DFT results

formula & space group & functional & result \\
\hline
C$_{11}$H$_{12}$N$_{4}$S$_{2}$ & No. 2 & r²SCAN+rVV10 & carbon 2p occupation number per atom 2.8; occupied C 2p band centre relative to the VBM -5.55 eV; hydrogen 1s occupation number per atom 0.7; occupied H 1s band centre relative to the VBM -6.29 eV; nitrogen 2p occupation number per atom 3.2; occupied N 2p band centre relative to the VBM -5.62 eV \\
C26H36N2O10Zn & C2 & r²SCAN+rVV10 & nitrogen 2p occupation number per atom 3.8; occupied N 2p band centre relative to the VBM -3.98 eV; hydrogen 1s occupation number per atom 0.7; occupied H 1s band centre relative to the VBM -5.03 eV; zinc 3d occupation number per atom 9.9; occupied Zn 3d band centre relative to the VBM -4.02 eV \\
CrO$_{7}$P$_{2}$ & No. 14 & r²SCAN+U & chromium 3d occupation number per atom 3.9; occupied Cr 3d band centre relative to the VBM -3.38 eV; phosphorus 3p occupation number per atom 1.1; occupied P 3p band centre relative to the VBM -5.89 eV; oxygen 2p occupation number per atom 5.0; occupied O 2p band centre relative to the VBM -3.46 eV \\
Eu2Ta2O7Cl2 & C2/m & r²SCAN & europium 5d occupation number per atom 1.1; occupied Eu 5d band centre relative to the VBM -2.61 eV; europium 4f occupation number per atom 6.2; occupied Eu 4f band centre relative to the VBM -1.00 eV; tantalum 5d occupation number per atom 2.3; occupied Ta 5d band centre relative to the VBM -3.93 eV \\
PrFeSi2 & Cmcm & r²SCAN & praseodymium 5d occupation number per atom 2.4; occupied Pr 5d band centre relative to E$_{F}$ -2.65 eV; iron 3d occupation number per atom 6.8; occupied Fe 3d band centre relative to E$_{F}$ -2.36 eV; silicon 3p occupation number per atom 2.9; occupied Si 3p band centre relative to E$_{F}$ -3.48 eV \\
AgGa$_{3}$Y$_{2}$Zn$_{4}$ & No. 115 & r²SCAN & gallium 4s occupation number per atom 1.4; occupied Ga 4s band centre relative to E$_{F}$ -6.79 eV; gallium 4p occupation number per atom 3.1; occupied Ga 4p band centre relative to E$_{F}$ -2.78 eV \\
C$_{3}$Er$_{2}$Mo$_{2}$ & No. 12 & r²SCAN & erbium 5d occupation number per atom 2.0; molybdenum 4d occupation number per atom 5.0; occupied Mo 4d band centre relative to E$_{F}$ -3.37 eV; carbon 2p occupation number per atom 3.2; occupied C 2p band centre relative to E$_{F}$ -3.71 eV \\
La2CoCuGe4 & Amm2 & r²SCAN & lanthanum 5d occupation number per atom 2.2; occupied La 5d band centre relative to E$_{F}$ -2.66 eV; lanthanum 4f occupation number per atom 0.2; occupied La 4f band centre relative to E$_{F}$ -1.76 eV; cobalt 3d occupation number per atom 7.9; occupied Co 3d band centre relative to E$_{F}$ -1.71 eV \\
CaHfSb$_{3}$Zn & No. 11 & r²SCAN+rVV10 & antimony 5p occupation number per atom 4.0; occupied Sb 5p band centre relative to E$_{F}$ -2.37 eV \\
Ni$_{2}$SnY & No. 51 & r²SCAN & yttrium 4d occupation number per atom 2.2; occupied Y 4d band centre relative to E$_{F}$ -2.59 eV; nickel 3d occupation number per atom 8.9; occupied Ni 3d band centre relative to E$_{F}$ -1.91 eV; tin 5s occupation number per atom 1.4; occupied Sn 5s band centre relative to E$_{F}$ -7.98 eV \\
Au$_{2}$F$_{8}$Zn & No. 124 & r²SCAN & zinc 3d occupation number per atom 10; occupied Zn 3d band centre relative to the VBM -3.81 eV; gold 5d occupation number per atom 8.6; occupied Au 5d band centre relative to the VBM -2.76 eV; fluorine 2p occupation number per atom 5.6; occupied F 2p band centre relative to the VBM -3.10 eV \\
K3Y3ZrTe8 & R-3m & r²SCAN+rVV10 & potassium 3p occupation number per atom 6.0; occupied K 3p band centre relative to the VBM -13.97 eV; yttrium 4d occupation number per atom 1.8; zirconium 4d occupation number per atom 2.6; tellurium 5s occupation number per atom 1.7; occupied Te 5s band centre relative to the VBM -10.35 eV \\
Al$_{4}$Ge$_{4}$KNa$_{3}$O$_{16}$ & No. 4 & r²SCAN & potassium 3p occupation number per atom 6.0; occupied K 3p band centre relative to the VBM -11.42 eV; aluminum 3p occupation number per atom 0.7; occupied Al 3p band centre relative to the VBM -2.82 eV; germanium 4s occupation number per atom 0.5; occupied Ge 4s band centre relative to the VBM -6.79 eV \\
Y2InN & P63/mmc & r²SCAN & nitrogen 2p occupation number per atom 4.1; occupied N 2p band centre relative to E$_{F}$ -3.62 eV \\
SeSnTe & No. 31 & r²SCAN+rVV10 & tin 5s occupation number per atom 1.3; occupied Sn 5s band centre relative to E$_{F}$ -7.67 eV; tin 5p occupation number per atom 2.2; tellurium 5s occupation number per atom 1.8; occupied Te 5s band centre relative to E$_{F}$ -10.77 eV; tellurium 5p occupation number per atom 4.2 \\
O$_{14}$P$_{5}$Sb & No. 62 & r²SCAN & oxygen 2p occupation number per atom 4.9; occupied O 2p band centre relative to the VBM -3.36 eV \\
La2B3Cl & P-6m2 & r²SCAN & chlorine 3p occupation number per atom 5.3; occupied Cl 3p band centre relative to E$_{F}$ -6.98 eV \\
YbIrF7 & P21 & r²SCAN & ytterbium 5d occupation number per atom 0.9; occupied Yb 5d band centre relative to the VBM -5.04 eV; ytterbium 4f occupation number per atom 13.1; occupied Yb 4f band centre relative to the VBM -1.84 eV; iridium 5d occupation number per atom 6.4; occupied Ir 5d band centre relative to the VBM -3.36 eV \\
FeHO$_{4}$P & No. 62 & r²SCAN+U & iron 3d occupation number per atom 6.2; occupied Fe 3d band centre relative to the VBM -3.07 eV; hydrogen 1s occupation number per atom 0.4; occupied H 1s band centre relative to the VBM -8.86 eV; phosphorus 3p occupation number per atom 1.1; occupied P 3p band centre relative to the VBM -6.61 eV \\
CsNa2Cu3P2 & R-3m & r²SCAN & cesium 5p occupation number per atom 6.0; occupied Cs 5p band centre relative to the VBM -9.50 eV; copper 3d occupation number per atom 9.8; occupied Cu 3d band centre relative to the VBM -2.74 eV; phosphorus 3p occupation number per atom 4.5; occupied P 3p band centre relative to the VBM -2.52 eV \\
cubic Ti2MoIr & Fm-3m & r²SCAN & titanium 3d occupation number per atom 2.8; occupied Ti 3d band centre relative to E$_{F}$ -1.93 eV; molybdenum 4d occupation number per atom 5.6; occupied Mo 4d band centre relative to E$_{F}$ -1.60 eV; iridium 5d occupation number per atom 7.9; occupied Ir 5d band centre relative to E$_{F}$ -3.36 eV \\
GaO$_{3}$PSe & No. 1 & r²SCAN & gallium 4s occupation number per atom 0.7; occupied Ga 4s band centre relative to the VBM -7.39 eV; gallium 4p occupation number per atom 0.9; occupied Ga 4p band centre relative to the VBM -4.86 eV; phosphorus 3p occupation number per atom 1.2; occupied P 3p band centre relative to the VBM -5.88 eV \\
N$_{2}$Ti$_{3}$ & No. 167 & r²SCAN & titanium 3d occupation number per atom 2.7; occupied Ti 3d band centre relative to E$_{F}$ -2.38 eV; nitrogen 2p occupation number per atom 4.1; occupied N 2p band centre relative to E$_{F}$ -5.10 eV \\
NiPtTe2 & R3m & r²SCAN+rVV10 & tellurium 5p occupation number per atom 4.1; occupied Te 5p band centre relative to E$_{F}$ -3.76 eV \\